DFT results

compound & symmetry & theory & result \\
\hline
ordered Mg₀.₇₅Zn₀.₂₅SiN₂ & P1, no. 1 & DFT (PBEsol) & volume of the conventional unit cell (16 atoms) 168.9 Å³ \\
GaSe & P-1 & PBE+D3(BJ) & volume of the conventional unit cell (Z = 2) 95.59 Å³ \\